Simulation summary

formula, space group, method, result
tetragonal SrC2, I4/mmm, r2SCAN meta-GGA, "electrons per atom (filled shells, C 2p) 3.3; band centre from the valence band top (filled shells, C 2p) -1.80 eV"
As2FeInO8, "I-4m2, #119", r2SCAN+U, "electrons per atom (filled shells, As 4s) 0.5; band centre from the valence band top (filled shells, As 4s) -8.34 eV; electrons per atom (filled shells, As 4p) 1.2; band centre from the valence band top (filled shells, As 4p) -4.42 eV; electrons per atom (filled shells, O 2p) 5.0; band centre from the valence band top (filled shells, O 2p) -2.21 eV"
AlC2Ta4Zn, "P-6m2, #187", r2SCAN meta-GGA, "electrons per atom (filled shells, Ta 5d) 4.0; band centre from the Fermi level (filled shells, Ta 5d) -3.51 eV; electrons per atom (filled shells, Zn 3d) 9.9; band centre from the Fermi level (filled shells, Zn 3d) -7.00 eV; electrons per atom (filled shells, Al 3p) 2.3; band centre from the Fermi level (filled shells, Al 3p) -3.61 eV"
fcc HRh, -, r2SCAN meta-GGA, "electrons per atom (filled shells, Rh 4d) 8.3; band centre from the Fermi level (filled shells, Rh 4d) -2.82 eV; electrons per atom (filled shells, H 1s) 1.0; band centre from the Fermi level (filled shells, H 1s) -7.95 eV"
Cl6Tl3Yb, "P21/c, #14", r2SCAN+rVV10, "electrons per atom (filled shells, Cl 3p) 5.4; band centre from the valence band top (filled shells, Cl 3p) -1.83 eV"
Cs2PbTe4Zn2, "C2/m, #12", r2SCAN+rVV10, "electrons per atom (filled shells, Cs 5p) 6.0; band centre from the valence band top (filled shells, Cs 5p) -8.86 eV; electrons per atom (filled shells, Pb 6s) 2.0; band centre from the valence band top (filled shells, Pb 6s) -7.23 eV; electrons per atom (filled shells, Pb 6p) 1.8; electrons per atom (filled shells, Zn 3d) 10"
YInSn, P3m1, r2SCAN meta-GGA, "electrons per atom (filled shells, Y 4d) 2.1; band centre from the Fermi level (filled shells, Y 4d) -2.59 eV; electrons per atom (filled shells, In 5s) 1.2; band centre from the Fermi level (filled shells, In 5s) -6.51 eV; electrons per atom (filled shells, In 5p) 2.1; band centre from the Fermi level (filled shells, In 5p) -3.60 eV"
Ba2MnS3, "Cmcm, #63", r2SCAN+rVV10, "electrons per atom (filled shells, Ba 5p) 6.0; band centre from the valence band top (filled shells, Ba 5p) -12.26 eV; electrons per atom (filled shells, Mn 3d) 5.4; band centre from the valence band top (filled shells, Mn 3d) -2.37 eV; electrons per atom (filled shells, S 3p) 5.3; band centre from the valence band top (filled shells, S 3p) -1.90 eV"
LaMg3Ni8, "R3m, #160", r2SCAN meta-GGA, "electrons per atom (filled shells, La 5d) 3.1; band centre from the Fermi level (filled shells, La 5d) -2.67 eV; electrons per atom (filled shells, La 4f) 0.3; band centre from the Fermi level (filled shells, La 4f) -1.72 eV; electrons per atom (filled shells, Ni 3d) 8.9; band centre from the Fermi level (filled shells, Ni 3d) -1.77 eV"
ordered Sr0.5Ca0.5Al2, "F-43m, #216", r2SCAN meta-GGA, "electrons per atom (filled shells, Al 3p) 2.5; band centre from the Fermi level (filled shells, Al 3p) -2.61 eV"
NpRb2S6Tm2, "C2/m, #12", r2SCAN+rVV10, "electrons per atom (filled shells, Rb 4p) 6.0; band centre from the valence band top (filled shells, Rb 4p) -10.41 eV; electrons per atom (filled shells, Tm 5d) 1.8; electrons per atom (filled shells, Np 6d) 2.3; electrons per atom (filled shells, Np 5f) 3.9; band centre from the valence band top (filled shells, Np 5f) -0.52 eV"
GeMgO4Zn, "Imma, #74", r2SCAN meta-GGA, "electrons per atom (filled shells, Zn 3d) 9.9; band centre from the valence band top (filled shells, Zn 3d) -4.27 eV; electrons per atom (filled shells, Ge 4s) 0.5; band centre from the valence band top (filled shells, Ge 4s) -7.66 eV; electrons per atom (filled shells, Ge 4p) 1.0; band centre from the valence band top (filled shells, Ge 4p) -4.51 eV"
Ni12Ga3Sn, P4/mmm, r2SCAN meta-GGA, "electrons per atom (filled shells, Sn 5s) 1.4; band centre from the Fermi level (filled shells, Sn 5s) -8.60 eV; electrons per atom (filled shells, Sn 5p) 2.9; band centre from the Fermi level (filled shells, Sn 5p) -4.67 eV"
TiVRu2, Fm-3m, r2SCAN meta-GGA, "electrons per atom (filled shells, Ti 3d) 2.8; band centre from the Fermi level (filled shells, Ti 3d) -3.08 eV; electrons per atom (filled shells, V 3d) 3.7; band centre from the Fermi level (filled shells, V 3d) -2.77 eV; electrons per atom (filled shells, Ru 4d) 7.3; band centre from the Fermi level (filled shells, Ru 4d) -3.44 eV"
BiGaO5Sr2, "Cmc21, #36", r2SCAN meta-GGA, "electrons per atom (filled shells, Bi 6s) 1.8; band centre from the valence band top (filled shells, Bi 6s) -8.41 eV; electrons per atom (filled shells, Bi 6p) 1.4; band centre from the valence band top (filled shells, Bi 6p) -3.68 eV; electrons per atom (filled shells, Ga 4s) 0.5; band centre from the valence band top (filled shells, Ga 4s) -5.90 eV"
BMgPd2Pt, "P4/mmm, #123", r2SCAN meta-GGA, "electrons per atom (filled shells, Pd 4d) 9.3; band centre from the Fermi level (filled shells, Pd 4d) -3.57 eV; electrons per atom (filled shells, Pt 5d) 9.0; band centre from the Fermi level (filled shells, Pt 5d) -3.93 eV; electrons per atom (filled shells, B 2p) 2.6; band centre from the Fermi level (filled shells, B 2p) -5.27 eV"
HO4RbS, "P21/c, #14", r2SCAN meta-GGA, "electrons per atom (filled shells, O 2p) 4.9; band centre from the valence band top (filled shells, O 2p) -2.72 eV"
MgPd2F8, C2/m, r2SCAN meta-GGA, "electrons per atom (filled shells, Pd 4d) 7.9; band centre from the valence band top (filled shells, Pd 4d) -2.52 eV; electrons per atom (filled shells, F 2p) 5.6; band centre from the valence band top (filled shells, F 2p) -3.15 eV"
C3O9Y2, "I213, #199", r2SCAN meta-GGA, "electrons per atom (filled shells, Y 4d) 1.1; band centre from the valence band top (filled shells, Y 4d) -2.91 eV; electrons per atom (filled shells, C 2p) 1.4; band centre from the valence band top (filled shells, C 2p) -5.21 eV; electrons per atom (filled shells, O 2p) 4.7; band centre from the valence band top (filled shells, O 2p) -2.49 eV"
C8H7NO4S, "P-1, #2", r2SCAN+rVV10, "electrons per atom (filled shells, N 2p) 1.9; band centre from the valence band top (filled shells, N 2p) -8.26 eV; electrons per atom (filled shells, S 3p) 3.8; band centre from the valence band top (filled shells, S 3p) -2.90 eV"
Sb3Te3Y10, "P-62m, #189", r2SCAN+rVV10, "electrons per atom (filled shells, Te 5s) 1.6; band centre from the Fermi level (filled shells, Te 5s) -12.84 eV; electrons per atom (filled shells, Te 5p) 4.3; band centre from the Fermi level (filled shells, Te 5p) -4.65 eV"
Ba2HfN4Ti, "P4mm, #99", r2SCAN meta-GGA, "electrons per atom (filled shells, N 2p) 4.3; band centre from the valence band top (filled shells, N 2p) -1.97 eV"
CsPrSiTe4, P21/m, r2SCAN+rVV10, "electrons per atom (filled shells, Te 5p) 4.5; band centre from the valence band top (filled shells, Te 5p) -1.97 eV"
BBaRu2Sn2, "P4/mmm, #123", r2SCAN meta-GGA, "electrons per atom (filled shells, Sn 5p) 2.8; band centre from the Fermi level (filled shells, Sn 5p) -3.13 eV; electrons per atom (filled shells, B 2p) 2.2; band centre from the Fermi level (filled shells, B 2p) -3.96 eV"
PdAu14Ga, Amm2, r2SCAN meta-GGA, "electrons per atom (filled shells, Pd 4d) 9.4; band centre from the Fermi level (filled shells, Pd 4d) -2.48 eV; electrons per atom (filled shells, Au 5d) 9.7; band centre from the Fermi level (filled shells, Au 5d) -4.42 eV; electrons per atom (filled shells, Ga 4s) 1.5; band centre from the Fermi level (filled shells, Ga 4s) -6.42 eV"
AmLi5O6, "C2/m, #12", r2SCAN meta-GGA, "electrons per atom (filled shells, Am 6d) 1.7; band centre from the valence band top (filled shells, Am 6d) -4.18 eV; electrons per atom (filled shells, Am 5f) 5.8; band centre from the valence band top (filled shells, Am 5f) -2.46 eV; electrons per atom (filled shells, O 2p) 4.8; band centre from the valence band top (filled shells, O 2p) -2.73 eV"
As4CrFe, "P2/m, #10", r2SCAN meta-GGA, "electrons per atom (filled shells, As 4p) 3.4; band centre from the Fermi level (filled shells, As 4p) -3.30 eV"
MnSnMoO6, P42nm, r2SCAN+U, "electrons per atom (filled shells, Mn 3d) 4.9; band centre from the valence band top (filled shells, Mn 3d) -3.78 eV; electrons per atom (filled shells, Sn 5s) 0.6; band centre from the valence band top (filled shells, Sn 5s) -7.47 eV; electrons per atom (filled shells, Sn 5p) 0.8; band centre from the valence band top (filled shells, Sn 5p) -5.22 eV"
O6PtRbTe, "P312, #149", r2SCAN meta-GGA, "electrons per atom (filled shells, Te 5p) 1.3; band centre from the Fermi level (filled shells, Te 5p) -5.73 eV; electrons per atom (filled shells, O 2p) 4.9; band centre from the Fermi level (filled shells, O 2p) -3.15 eV"
C4H4CuN2O4Re, "P21/c, #14", r2SCAN+rVV10, "electrons per atom (filled shells, Cu 3d) 9.6; band centre from the valence band top (filled shells, Cu 3d) -0.93 eV; electrons per atom (filled shells, Re 5d) 3.9; band centre from the valence band top (filled shells, Re 5d) -6.49 eV; electrons per atom (filled shells, C 2p) 2.4; band centre from the valence band top (filled shells, C 2p) -6.22 eV"
CeFI2, "P63/mmc, #194", r2SCAN+rVV10, "electrons per atom (filled shells, Ce 5d) 1.3; band centre from the valence band top (filled shells, Ce 5d) -3.59 eV; electrons per atom (filled shells, Ce 4f) 1.2; band centre from the valence band top (filled shells, Ce 4f) -0.24 eV; electrons per atom (filled shells, I 5p) 5.2; band centre from the valence band top (filled shells, I 5p) -2.35 eV"
Ni3Y4Zn, "Pmm2, #25", r2SCAN meta-GGA, "electrons per atom (filled shells, Y 4d) 2.2; band centre from the Fermi level (filled shells, Y 4d) -1.83 eV; electrons per atom (filled shells, Ni 3d) 8.9; band centre from the Fermi level (filled shells, Ni 3d) -1.80 eV; electrons per atom (filled shells, Zn 3d) 9.9; band centre from the Fermi level (filled shells, Zn 3d) -7.43 eV"